Calculated properties

WC predicts that NiSi2 (Fm-3m) has an average DOS within approximately ±0.2 eV of the Fermi level of 0.297 states/eV per atom and an average Fermi velocity of 6.582 10⁵ m/s. r2SCAN meta-GGA predicts that TlBSe3 (Cc) (remark: signs depend on the cell's orientation) has a purely electronic Pockels coefficient r62 of -0.83 pm/V, a purely electronic Pockels coefficient r51 of 1.82 pm/V, a purely electronic Pockels coefficient r13 of 2.31 pm/V, a purely electronic Pockels coefficient r33 of -3.62 pm/V, a purely electronic Pockels coefficient r31 of -0.31 pm/V and a purely electronic Pockels coefficient r11 of -1.68 pm/V. PET-OMat-S (machine-learned potential) predicts that intermetallic AgCuAl3 (I4mm) has a C44 of 0.43 GPa and a Poisson's ratio (Hill) of 0.445. r2SCAN, of the electrons alone, at long wavelengths predicts that LiMgScWN4 (Pc) has a birefringence δ of 0.163 and an index of refraction of 2.411. r2SCAN+rVV10 gives C10H11N3OS (P-1) an absolute value of eQV_zz/h at the sulfur nucleus of 34.8 MHz and a maximum sulfur nuclear quadrupole resonance (NQR) frequency of 18.9 MHz. r2SCAN+rVV10 gives Ca2GeI6 (P-31m) a Bader volume averaged over Ca sites of 14.4 Å³, a Bader volume averaged over Ge sites of 19.5 Å³ and a Bader volume averaged over I sites of 49.7 Å³. r2SCAN meta-GGA predicts that the barium strontium technetium oxide BaSrTcO4 (I4mm) has a formation enthalpy of -2.58 eV per atom. r2SCAN meta-GGA predicts that YbMn2Ge2 (I4/mmm) has a Bader volume averaged over Yb sites of 16.6 Å³, a Bader volume averaged over Mn sites of 14.3 Å³ and a Bader volume averaged over Ge sites of 22.9 Å³. As measured, Hf3N4 (I-43d) has a band gap of 1.8 eV (cubic (c-Hf3N4)). GW (G0W0@r2SCAN) predicts that cubic Hf3N4 (I-43d) has a calculated direct gap Eg,dir of 1.625 eV. r2SCAN+rVV10 gives C26H20Mn2N4O12P2 (P-1) an elastic constant C11 of 23.1 GPa, an elastic constant C12 of 10.8 GPa, an elastic constant C13 of 18.6 GPa, an elastic constant C22 of 35.9 GPa, an elastic constant C23 of 12.9 GPa and an elastic constant C33 of 43.2 GPa. r2SCAN+rVV10 predicts that Ba3SrZrW3O6N6 (Cc) has a formation enthalpy of -2.08 eV per atom. r2SCAN meta-GGA gives PdAgS4 (P2/c) an average DOS within approximately ±0.4 eV of the Fermi level of 0.512 states/eV per atom. PBEsol+SOC predicts that the manganese yttrium bismuth oxide Mn2YBiO6 (R3) has a calculated energy band gap of 0.00 eV. r2SCAN meta-GGA predicts that Ca3Pt2Sn4 (C2/m) has a Ca-3d N(EF) per eV per Ca atom of 0.32, a Pt-5d N(EF) per eV per Pt atom of 0.23, a Sn-5s N(EF) per eV per Sn atom of 0.033 and a Sn-5p N(EF) per eV per Sn atom of 0.39. r2SCAN shifted to the HSE06 gap predicts that Rb2TiO3 (Cmce) has an energy at which direct absorption first reaches 1 per micrometre of 5.68 eV, a calculated blueshift of the absorption onset from the bandgap of 0.07 eV, an energy at which direct absorption first reaches 10 per micrometre of 5.81 eV, a direct absorption coefficient at 589 nm of 0.00 per μm and a theoretical maximum power conversion efficiency of a 0.5 μm thick solar cell from direct absorption of 0.0 %. r2SCAN meta-GGA gives Ba2Fe2OSe2F2 (I4/mmm) an elastic constant C11 of 125 GPa, an elastic constant C12 of 66.3 GPa, an elastic constant C13 of 46.4 GPa, an elastic constant C33 of 81.0 GPa, an elastic constant C44 of 40.5 GPa and an elastic constant C66 of 48.2 GPa.